Simulation summary

| Formula | Space group | Functional | Remark | Result |
|---|---|---|---|---|
| Cd5 O1 S4 | I4̄m2, No. 119 | r2SCAN+rVV10 | - | unit cell volume (20 atoms) 456.4 Å³ |
| Ge1 In4 Se1 Te3 | Pa3̄, No. 205 | r2SCAN+rVV10 | - | unit cell volume 2186 Å³; number of formula units Z 8; volume per atom 30.36 Å³ |
| Ba2 O6 Ta1 Ti1 | P4/mmm, No. 123 | GGA-PBEsol | - | unit cell volume 131.9 Å³; number of atoms in the cell 10 |
| ZnAuF3 | Pca21 | r2SCAN+rVV10 | - | unit cell volume 260.6 Å³; number of atoms in the cell 20 |
| Cd2 Tb1 | P6/mmm, No. 191 | r²SCAN | - | unit cell volume 72.75 Å³; number of atoms in the cell 3 |
| Ba5La3Se8 | R-3m | r2SCAN+rVV10 | - | unit cell volume (hexagonal axes, Z = 3) 1556 Å³; volume per atom 32.42 Å³ |
| La1 Ru1 Si3 | I4mm, No. 107 | GGA-PBEsol | - | unit cell volume 177.0 Å³; number of formula units Z 2 |
| Al1 Se1 Zr1 | P4/nmm, No. 129 | HISS | - | unit cell volume (Z = 2) 117.3 Å³; volume per atom 19.54 Å³ |
| Na2SO3 | P-3 | r²SCAN | - | unit cell volume 155.8 Å³; number of formula units Z 2 |
| Be1 Te1 | F4̄3m, No. 216 | HSE | - | unit cell volume 178.9 Å³; number of atoms in the cell 8 |
| Ba2 O9 Pb1 Sc4 | R3̄m, No. 166 | HSE | - | unit cell volume (hexagonal axes, Z = 3) 684.6 Å³ |
| C14H16Cl2N2O6 | P-1 | r2SCAN+D3(BJ) | - | unit cell volume 376.7 Å³; number of formula units Z 1; volume per atom 9.418 Å³ |
| SrPd2As2 | I4/mmm | r²SCAN | - | unit cell volume 400.8 Å³; number of atoms in the cell 20 |
| Cd1 Hg1 S2 | P3m1, No. 156 | SevenNet-l3i5+D3(BJ) (machine-learned potential) | - | unit cell volume 102.9 Å³; number of formula units Z 1 |
| Sc2GeTe4 | C2/m | r²SCAN | - | unit cell volume 419.2 Å³; number of atoms in the cell 14; volume per atom 29.94 Å³ |
| Bi2 Sb1 Te3 | P3̄m1, No. 164 | PET-OMat-S (machine-learned potential) | doubtful: it relaxed to a cell whose proportions differ from the given one's by over 8% | unit cell volume 191.9 Å³; number of atoms in the cell 6 |
| ordered In₀.₂₅Ga₀.₇₅P₀.₇₅As₀.₂₅ | Pm, No. 6 | MS2 | - | unit cell volume 179.5 Å³; number of atoms in the cell 8; volume per atom 22.44 Å³ |
| Ag3 Sn1 Te3 | R3̄, No. 148 | r²SCAN | - | unit cell volume (hexagonal axes) 1164 Å³; number of atoms in the cell 42 |
| C1 Lu2 N1 Sc6 | Fm3̄m, No. 225 | GGA-PBE | - | unit cell volume (40 atoms) 806.9 Å³ |
| Hf3 N4 Sc1 | Cmmm, No. 65 | r²SCAN | - | unit cell volume 183.8 Å³; number of atoms in the cell 16 |
| chalcopyrite CuAlSe₂ | I4̄2d, No. 122 | GGA-PBE | - | unit cell volume 355.7 Å³; number of formula units Z 4 |
| tetragonal CsPb₂Br₅ | I4/mcm, No. 140 | LAK | - | unit cell volume (32 atoms) 1155 Å³ |
| Co1 Ga1 Os1 Zr1 | F4̄3m, No. 216 | GGA-PBEsol | - | unit cell volume (16 atoms) 232.7 Å³ |
| ZrTiN2 | P-6m2 | SevenNet-0 (machine-learned potential) | - | unit cell volume 43.76 Å³; number of formula units Z 1; volume per atom 10.94 Å³ |